Simulation summary

Task: estimate the r²SCAN result for NbCuSn [Pnma].
Answer: mean interband ε2 from 800 to 2500 nm 36

Task: estimate the r²SCAN result for Pa3B2C4 [Immm].
Answer: mean interband ε2 from 800 to 2500 nm 21

Q: What does r²SCAN give for Chevrel LiMo$_6$S$_8$?
A: The mean interband ε2 from 800 to 2500 nm is 9.3.

Q: What does r²SCAN give for CoNi$_3$ [Pmm2]?
A: The mean interband ε2 from 800 to 2500 nm is 38.

Task: estimate the r²SCAN result for FePdPt$_2$ [R3m].
Answer: mean interband ε2 from 800 to 2500 nm 48

Q: What does r²SCAN give for Ba$_3$Pt$_8$Ag [R3m]?
A: The mean interband ε2 from 800 to 2500 nm is 24.

Q: What does r²SCAN give for Y2AuZn3Al4 [P-4m2]?
A: The mean interband ε2 from 800 to 2500 nm is 28.

Task: estimate the r²SCAN result for Zr$_{10}$WSb$_5$ [I422].
Answer: mean interband ε2 from 800 to 2500 nm 40

Task: estimate the r²SCAN result for Co$_2$HfGa [P4/mmm].
Answer: mean interband ε2 from 800 to 2500 nm 19

Task: estimate the r²SCAN result for HfZr2Ru5B2 [P4/mbm].
Answer: mean interband ε2 from 800 to 2500 nm 26

Q: What does r²SCAN give for YNi$_2$Ga$_3$ [Cmcm]?
A: The mean interband ε2 from 800 to 2500 nm is 30.

Task: estimate the r²SCAN result for TaNiRhPt [I-4m2].
Answer: mean interband ε2 from 800 to 2500 nm 32

Q: What does r²SCAN give for Hf2V3Cr [R-3m]?
A: The mean interband ε2 from 800 to 2500 nm is 36.

Task: estimate the r²SCAN result for Sc6Si2Te3Se [C2/m].
Answer: mean interband ε2 from 800 to 2500 nm 8.1

Task: estimate the r²SCAN result for Ti$_4$C$_2$AsS [P-6m2].
Answer: mean interband ε2 from 800 to 2500 nm 31

Task: estimate the r²SCAN result for Ta$_4$Rh$_5$Ga [Pmmm].
Answer: mean interband ε2 from 800 to 2500 nm 36